[DFT-LDA] In2AlSb3 in No. 156: volume of the conventional unit cell (Z = 1) = 188.7 Å³, volume per atom = 31.45 Å³
[r2SCAN+D3(BJ)] alpha-TiCl3 (remark: doubtful: the run may have ended in a false, metastable or unconverged electronic or spin state): volume of the conventional unit cell (hexagonal axes, 24 atoms) = 538.2 Å³